First-principles data

- Cs₄Bi₂S₅ (cesium bismuth sulfide) [No. 8]: r2SCAN+rVV10 occupied S 3p band center relative to the valence band maximum -1.11 eV
- KIrCl2F4 [P42/mcm]: r2SCAN meta-GGA magnetic moment per atom 0.0 μB per atom